DFT results

| compound | space group | system | method | remark | result |
|---|---|---|---|---|---|
| FeTeS | #31 | - | DFT (r2SCAN) | - | energy separation between the two highest valence bands 0.29 eV |
| Ge2SbTe4 | #12 | selenium interstitial | r²SCAN+rVV10 | with the framework broken | binding energy E_b of one inserted Se atom -0.56 eV |
| CsLiRhF6 | #149 | - | DFT (r2SCAN) | - | saturation magnetic polarisation J_s 0.074 T |
| RbMnSbI6 | P312 | - | r²SCAN+U+rVV10 | - | electron effective mass in the ab plane 1.3 m0; m_e* along c 0.95 m0 |
| Nb3SBr7 | P3m1 | at 600 K | r²SCAN+rVV10 | - | cubic-to-harmonic force ratio in percent at classical thermal displacements 21; 100 × τ_4ph⁻¹/τ_total⁻¹ for heat-carrying modes 8; percentage of κ_lat carried by phonon coherences 6 |
| manganese iodide (MnI2) | #164 | - | r²SCAN + SOC | - | magnetocrystalline anisotropy constant -0.17 MJ/m³; magnetic anisotropy energy (MAE) -0.10 meV per magnetic atom |
| Sr6CaHf(BO3)6 | #148 | aluminum incorporated on the hafnium sublattice | r²SCAN with HSE06 band edges | further charges may be stable | (0/−1) acceptor level above the valence band 1.54 eV; (0/−1) acceptor level below the conduction band 4.92 eV |
| Ta3Mn2Fe | #123 | - | DFT (r2SCAN) | - | log-log slope of magnetic moment versus volume 2.39; bulk modulus B 240 GPa |
| Ba4InTaO8 | #65 | - | DFT (r2SCAN) | - | 5p-projected electron count per Ba site in the occupied bands 5.9; barium 5p band centre (filled states only, valence band top at zero) -10.72 eV; 5s-projected electron count per In site in the occupied bands 0.6; indium 5s band centre (filled states only, valence band top at zero) -4.97 eV; 5p-projected electron count per In site in the occupied bands 0.7; indium 5p band centre (filled states only, valence band top at zero) -3.07 eV |
| RuPtO4 | #65 | 6 GPa | hybrid DFT (HSE06) | - | volume per atom 10 Å³/atom |
| silica (SiO2) | #122 | temperature: 600 | Boltzmann equation in PET-MAD, on a structure that the potential relaxed and DFT didn't | - | coherence fraction κ_C/κ_L at 600 K (MLIP, BTE) 12.00 %; 4ph share of the total scattering rate of heat-carrying phonons at 600 K (phonon BTE with an ML potential) 33.0 %; cutoff MFP giving half of the total lattice thermal conductivity at 600 K by the BTE with a machine-learned force field 4.7 nm; κ_ph(600 K) along a from Boltzmann transport with a machine-learned force field 6.49 W/m·K; lattice thermal conductivity κ_b at 600 K from BTE calculations with an ML potential 6.49 W/m·K; lattice contribution to the c-axis thermal conductivity at 600 K from Boltzmann transport theory with a machine learning potential (MLP) 5.57 W/m·K |
| BaPd2S3 | P41212 | - | DFT (r2SCAN) | - | V_zz at the Ba nucleus -3.73 ×10²¹ V/m²; asymmetry parameter η of the Ba EFG tensor 0.95; absolute value of eQV_zz/h at the barium nucleus 21.3 MHz; highest pure quadrupole resonance frequency of barium 12.1 MHz |
| amorphous SnO2 | - | interstitial Cu | hybrid DFT (HSE06) | this method missed its lab check; a learned potential made the glass | σ[ε_vert(+3→+2) − E_VBM] over sites 0.38 eV; σ[ε_vert(+1→+2) − E_VBM] over sites 0.55 eV |
| La8SiAs3Te4 | R-3m | - | r²SCAN+rVV10 | - | V_zz at the Si nucleus 0.38 ×10²¹ V/m²; asymmetry parameter η of the Si EFG tensor 0.00; V_zz at the As nucleus 1.08 ×10²¹ V/m²; asymmetry parameter η of the As EFG tensor 0.70; absolute value of eQV_zz/h at the arsenic nucleus 8.09 MHz; highest pure quadrupole resonance frequency of arsenic 4.36 MHz |
| RhSb2 | P21/c | Se on Sb's site, site 4e at 0.16 0.14 0.83 | r²SCAN with HSE06 band edges | - | (+1/0) donor level above the valence band 0.11 eV; (+1/0) donor level below the conduction band 0.01 eV |
| CaPt2ZnSi | P4/nmm | - | DFT (r2SCAN) | - | density of states at the Fermi level with spin-orbit coupling 0.40 per eV per atom; cohesive energy E_c including the spin-orbit interaction 4.62 eV atom⁻¹ |